Calculated properties

Sc4HfAs5 (Immm); r²SCAN; interband ε2 (3 eV) 13; interband ε2 (5 eV) 10